DFT results

β-LiAl (-1.5% uniaxial deformation along [111]) was studied in r2SCAN (remark: doubtful), where its unscreened plasma energy in the basal plane equals 2.718 eV.